Simulation summary

compound; space group; system; functional; remark; result
triclinic C15H13Cl2NOS; P-1; -; r2SCAN+rVV10; -; average electron effective mass 3.30 m₀
orthorhombic Sc6PtGa5; Cmmm; -; DFT (r2SCAN); -; "spectral width of the hyperbolic regime 0.00 eV; mean imaginary part of the interband dielectric function from 800 to 2500 nm 38"
rhombohedral Ni3InSn2; R32; -; BEEF-vdW; -; atomic volume 18 Å^3/atom
Mg0.3125Cd0.0625Zn0.625O/ZnO heterojunction, (0001) orientation, at the in-plane lattice constant of ZnO; -; -; HSE06 with spin–orbit coupling; -; "conduction band offset Ec(ZnO) − Ec(Mg0.3125Cd0.0625Zn0.625O) -0.263 eV; calculated bandgap of Mg0.3125Cd0.0625Zn0.625O 2.890 eV; calculated bandgap of ZnO 2.472 eV"
hexagonal LaFe2Si; P63/mmc; -; PET-OMat-S (machine-learned potential); -; "G_VRH 37.87 GPa; modulus of elasticity (Hill average) 100.1 GPa; c11 198.9 GPa; c12 79.10 GPa; c13 41.79 GPa; c33 141.7 GPa"
monoclinic C10H8Dy2N4O14S; C2/c; -; r2SCAN+rVV10; 4f levels left out; calculated band-gap energy 3.6 eV
Mg2Ge(110) on SrBi2O4(100); -; -; r2SCAN+rVV10; -; "work of separation W_sep 1.06 J m⁻²; d_min (film–substrate) 1.98 Å; interface dipole (ID) 2.47 eV"
trigonal Ba3Si6O12N2; P-3; -; DFT (r2SCAN); -; "minimum silicon–oxygen bond distance d_min 1.59 Å; minimum silicon–nitrogen bond distance d_min 1.73 Å; minimum barium–oxygen bond distance d_min 2.75 Å"
hexagonal Mn5Ge3; P63/mcm; -; DFT (r2SCAN); -; formation energy from the elements -0.2 eV/atom
rhombohedral V3Cr4; R-3; external pressure of 7.5 GPa; optB88-vdW; -; calculated band-gap energy 0.0 eV
high-temperature monoclinic bismuth phosphate; -; O self-interstitial (O_{i}); r2SCAN with HSE06 band edges; further charges may be stable; "unpaired-spin count for q = +1 1; unpaired-spin count for q = 0 0.00; unpaired-spin count for q = -2 0.00"
Bi2O(PO4); C2/c; -; DFT (r2SCAN); -; "minimum phosphorus–oxygen bond distance d_min 1.53 Å; minimum bismuth–oxygen bond distance d_min 2.12 Å"